Simulation summary

VTa2NbC4 [R3m] by PET-MAD-S 1.6 (machine-learned potential) => ΔEf -0.7 eV/atom
Co2HfSi [Fm-3m] by DFT (r2SCAN) => ΔEf -0.6 eV/atom
C11H8ClN3O [P-1] by r2SCAN+rVV10 => ΔEf -0.1 eV/atom
pyrite FeS2 [Pa-3] by r2SCAN0 => ΔEf -0.4 eV/atom; vs measured: formation enthalpy = -42.6 kcal/mol (pyrite, 298 K)
Ti6RhGa5 [Immm] by DFT (r2SCAN) => ΔEf -0.6 eV/atom
L21 Ni2HfGa by HSE06+D3 => ΔEf -0.7 eV/atom
CaRh3GeSi [P-6m2] by DFT (r2SCAN) => ΔEf -0.9 eV/atom
RbNa2AcCl6 [R3] by r2SCAN+rVV10 => ΔEf -2.4 eV/atom